DFT results

Calculations on Na$_{2}$Se$_{2}$O$_{7}$ in P-1 (T = 300 K) with r²SCAN yield a lattice thermal conductivity within one 100 nm grain (a) of 0.76 W/(m K) and a lattice thermal conductivity within one 100 nm grain (c) of 0.91 W/(m K).
With r²SCAN, we obtain for Hf$_{4}$InGaP$_{2}$ in P-6m2 a shear modulus of 65.8 GPa, a Young's modulus of 167 GPa, a Poisson ratio of 0.27, a density of 10.1 g/cm³, a hydrostatic bulk modulus of 120 GPa and a universal anisotropy index of 0.48.
Calculations on Sr on c-BN(110) with r²SCAN yield an interface energy of 2.78 J/m².
With r²SCAN, we obtain for Fe$_{5}$Si in P4/mmm a colour CIELAB (L*) of 79, a colour CIELAB (a*) of 2, a colour CIELAB (b*) of 2 and a colour CIELAB (C*) of 3.
Calculations on 4H-NbSe$_{2}$ in P-6m2 with r2SCAN+rVV10 yield a mean Bader charge (Nb) of 1.53 e and a mean Bader charge (Se) of -0.76 e.
With r2SCAN with HSE06 band edges, we obtain for P-site O in MnP$_{4}$ in Cc (Wyckoff position 4a (0.2, 0.25, 0.44)) a unpaired electrons (charge 0) of 1.
Calculations on amorphous 77HfO$_{2}$–23BaO (mol%) with r²SCAN (remark: a learned potential made the glass) yield a static dielectric constant of 16.874.
With PET-OMAD-S (machine-learned potential), we obtain for α-GeTe in R3m a bulk modulus of 40 GPa. Measurements on it find a bulk modulus of 49.9 GPa.
Calculations on CH$_{6}$BF$_{4}$N$_{3}$ in R3m (at 2 GPa) with LDA yield a mean electron effective mass of 2.02 electron masses.
Calculations on La$_{4}$PtBr$_{5}$ in P-1 with r2SCAN+rVV10 yield a volume of 32 Å³ per atom.
With r2SCAN+rVV10, we obtain for TlLuTe$_{2}$ in R-3m a nearest neighbours (Lu–Te) of 3.03 Å and a nearest neighbours (Tl–Te) of 3.43 Å.
With r²SCAN, we obtain for Ti$_{5}$Pt$_{4}$Au in P4/mmm a formation energy of -0.9 eV per atom.